When the (001) surface plane of Cu₂ZrF₈ (#23) (terminated by 2 F, with Cu and 2 F beneath) is calculated with r²SCAN, the sphere-integrated magnetic moment of the topmost copper atoms is 0.75 Bohr magnetons.